Formula	Symmetry	Case	Method	Result
Sb₄Tb₂Zn	No. 115	-	r²SCAN+rVV10	volume 26.0 Å³/atom
SnGeS2	Pmc21	-	a calculation of effective masses (r²SCAN on HSE06's structure, without spin-orbit coupling)	mean hole mass 0.67 mₑ; density-of-states mass of the electrons 0.68 mₑ; electron mass in the lightest direction 0.36 mₑ; electron mass in the heaviest direction 0.62 mₑ; electrons' distance to the next band at their edge 0.60 eV; density-of-states mass of the holes 0.75 mₑ
Ga3Al2As3Te3	P31m	-	DFT-r2SCAN	calculated band gap 0.92 eV
gallium nitride (GaN)	-	Mg-for-Ga substitution	r²SCAN, against HSE06's band edges	defect's acceptor level, above the valence-band top 0.17 eV; defect's deepest level, from the nearer band edge 0.17 eV